r2SCAN gives BaBeNH3 [Pnma] a unit cell volume of 293.0 Å³ and a number of formula units Z of 4. r2SCAN+D4 gives Ba2LaAgF8 (barium lanthanum silver fluoride) [#139] a unit cell volume of 428.0 Å³, a number of formula units Z of 2 and a volume per atom of 17.83 Å³. rVV10 predicts that Ge2Sc2Te5 [#164] has a cell volume V of 267.8 Å³ and a number of atoms in the cell of 9. r2SCAN predicts that L11 PtAg has a cell volume (hexagonal axes, 6 atoms) of 96.11 Å³. r2SCAN gives wurtzite ZnTe a cell volume V (Z = 2) of 113.1 Å³. r2SCAN predicts that YAgTe2 [Pnma] has a cell volume (Z = 4) of 498.2 Å³ and a volume per atom of 31.14 Å³. r2SCAN gives Tl2GeS [#122] a unit-cell volume (16 atoms) of 485.7 Å³. PBEsol predicts that Cd2Sn2AsP3 [#42] has a volume of the unit cell of 820.0 Å³, a number of formula units Z of 4 and a volume per atom of 25.62 Å³. r2SCAN+rVV10 gives Cs2As3 (cesium arsenide) [#69] a cell volume V of 1554 Å³, a number of atoms in the cell of 40 and a volume per atom of 38.84 Å³. vdW-DF-C09 predicts that scacchite (MnCl2) [#166] (remark: not the ground state) has a unit cell volume (hexagonal axes, Z = 3) of 194.4 Å³. r2SCAN predicts that La5In3Br (lanthanum indium bromide) [#193] has a unit cell volume (Z = 2) of 583.2 Å³. r2SCAN predicts that Li2InPTe [#123] has a volume of the conventional unit cell (Z = 1) of 108.8 Å³. r2SCAN gives the Ca-Sc-Ti-Pt compound CaScTiPt2 [#119] a unit-cell volume (10 atoms) of 212.0 Å³. r2SCANh predicts that Mg8Cd16Zn7PdO32 [#12] has a volume of the conventional unit cell of 1440 Å³ and a number of atoms in the cell of 128. TM gives the Be-Os-Sn compound BeOsSn [#107] a unit-cell volume (Z = 2) of 84.91 Å³. r2SCAN predicts that Pb2PtO6 (lead platinum oxide) [#58] has a volume of the conventional unit cell of 249.7 Å³ and a number of formula units Z of 2. r2SCAN predicts that CeYNp2O6 (cerium yttrium neptunium oxide) [#6] has a cell volume (Z = 1) of 150.3 Å³ and a volume per atom of 15.03 Å³. PET-OMAD-S (machine-learned potential) gives HgBiAs [R3m] a unit cell volume (hexagonal axes) of 245.4 Å³ and a number of atoms in the cell of 9. r2SCAN gives NbO2 (niobium oxide) [#141] a conventional cell volume of 141.8 Å³ and a number of formula units Z of 4. r2SCAN predicts that Sn3Si3Bi [#156] has a cell volume V (14 atoms) of 410.2 Å³. OFR2 predicts that ZnAlAsTe [#160] has a unit cell volume (hexagonal axes) of 301.1 Å³ and a number of atoms in the cell of 12. PBEsol predicts that La2PdTi3O10 (lanthanum palladium titanium oxide) [#119] has a conventional cell volume (32 atoms) of 382.3 Å³. r2SCAN predicts that CoPd6PtSi4 (cobalt palladium platinum silicide) [#189] has a unit-cell volume of 503.6 Å³ and a number of atoms in the cell of 36. PBEsol predicts that MgPbTeSe [#2] has a volume of the conventional unit cell (8 atoms) of 215.0 Å³ and a volume per atom of 26.88 Å³.